Calculations on C6Nb2Sc3Ta (C2/m) with PET-MAD-S 1.6 (machine-learned potential) yield a cell volume V (24 atoms) of 284.2 Å³.
Calculations on SiP2N4S (Pc) with r²SCAN+rVV10 yield a cell volume V of 410.9 Å³ and a number of atoms in the cell of 32.
With r2SCAN meta-GGA, we obtain for AuNZr3 (Pm-3m) a cell volume V (5 atoms) of 87.86 Å³.
With SevenNet-l3i5 (machine-learned potential), we obtain for CrH2Ti2 (I4/mmm) a cell volume V of 104.3 Å³, a number of formula units Z of 2 and a volume per atom of 10.43 Å³.
Calculations on Ag5CuLa2Sr (Amm2) with r2SCAN meta-GGA yield a cell volume V (18 atoms) of 444.8 Å³ and a volume per atom of 24.71 Å³.
With TM, we obtain for Cd5Cu (P4/mmm) a cell volume V (6 atoms) of 113.6 Å³.
With r²SCAN+rVV10, we obtain for K4Au2Se (I4/mmm) a cell volume V of 456.7 Å³ and a number of formula units Z of 2.
Calculations on Bi2O5Ru (P1) with r²SCAN+rVV10 yield a cell volume V of 889.0 Å³ and a number of atoms in the cell of 64.